First-principles data

r2SCAN meta-GGA run on V₇Ge (Pm3̄) finished: distance to the convex hull = 0.0 meV/atom, cohesive energy per atom = 4.78 eV/atom, density of states at the Fermi level = 0.88 per eV per atom, bare Sommerfeld coefficient = 16.48 mJ/(mol K²), ρ_calc = 6.69 g/cm^3